Simulation summary

[r2SCAN meta-GGA] Ti2TaV3C4 in C2, monoclinic: average distance d_avg from Ta to the 4 nearest atoms = 2.123 Å, average distance d_avg from V to the 4 nearest atoms = 2.032 Å